Computed values

Calculations on NbMnSi (space group P-62m) with DFT (r2SCAN) yield a shortest Mn–Si bond length of 2.40 Å and a shortest Nb–Si bond length of 2.64 Å.
Calculations on SrGeS3 (space group C2/m) with r²SCAN+rVV10 yield a mh at 19° to the (100) plane normal of 0.83 m_e, a hole mass 19° off the c-axis of 1.2 m_e and a hole eff. mass (b direction) of 1.3 m_e.